r2SCAN gives InZnCoZr in F-43m a net magnetic moment of 0.00 μB/atom. r2SCAN+rVV10 predicts that Ga3CuHf3 in C2/m has a net magnetic moment of 0.00 μB/atom. r2SCAN predicts that Ir12Co3Mn in P4/mmm has a net magnetic moment of 0.01 μB/atom. r2SCAN gives PtPb2O6 in Pnnm a net magnetic moment of 0.00 μB/atom. PBEsol gives Mn3Sc2HfGe3 in Amm2 a net magnetic moment of 0.69 μB/atom. LDA gives Al4Cr3 in I4/mmm a net magnetic moment of 0.25 μB/atom. r2SCAN predicts that Zn3Ni12Cr in P4/mmm has a net magnetic moment of 0.16 μB/atom. r2SCAN predicts that Na2Cd2F7 in Cmmm has a net magnetic moment of 0.09 μB/atom. r2SCAN gives Mo2CrBe3N6 in Cm a net magnetic moment of 0.00 μB/atom. r2SCAN+U gives ZrMn3Ba4O12 in R-3m a net magnetic moment of 0.00 μB/atom. r2SCAN gives VPd3 in Pm-3m (+0.8% biaxial strain in the (111) plane) (remark: not the ground state; doubtful) a net magnetic moment of 0.35 μB/atom. r2SCAN+rVV10 predicts that NaLiPaI6 in P-31c has a net magnetic moment of 0.00 μB/atom. r2SCAN predicts that Np2TcIr3P4 in P-4m2 has a net magnetic moment of 0.00 μB/atom. r2SCAN+rVV10 predicts that GaAuCd2Se4 in Cm has a net magnetic moment of 0.00 μB/atom. r2SCAN+rVV10 predicts that columbite Nb2CaO6 has a net magnetic moment of 0.00 μB/atom. r2SCAN+U predicts that Fe2Pb3Te2O12 in Cc has a net magnetic moment of 0.00 μB/atom.